Simulation summary

| Compound | Method | Remark | φBn [eV] | φBp [eV] |
|---|---|---|---|---|
| Fm-3m Pt(110) on I41/a SrMoO4(001), fit 2 | r2SCAN+rVV10 with HSE06 band edges | this method failed a lab check: a barrier's change between two metals on one substrate | 1.26 | 3.92 |